## Hf<sub>2</sub>CN<sub>4</sub> (No. 164)
LDA results
formation enthalpy: -1.39 eV per atom

## In<sub>2</sub>Se<sub>5</sub> (No. 9)
r2SCAN+rVV10 results
formation enthalpy: -0.46 eV per atom

## perovskite gadolinium scandate
BEEF-vdW results
formation enthalpy: -3.55 eV per atom

## Ti<sub>3</sub>Se (No. 63)
SevenNet-0 (machine-learned potential) results
remark: doubtful: it relaxed to a cell whose proportions differ from the given one's by over 8%
formation enthalpy: -0.69 eV per atom